Calculated properties

cubic MgTiRhIr (#216) | r2SCAN | mean Bader effective charge QB of Mg 1.60 e | mean Bader effective charge QB of Ti 1.57 e | mean Bader effective charge QB of Rh -1.24 e | mean Bader effective charge QB of Ir -1.94 e
Ba2Au4ZnSn3 (P-4m2) | r2SCAN | mean Bader effective charge QB of Ba 1.32 e | mean Bader effective charge QB of Au -0.97 e | mean Bader effective charge QB of Zn 0.32 e | mean Bader effective charge QB of Sn 0.31 e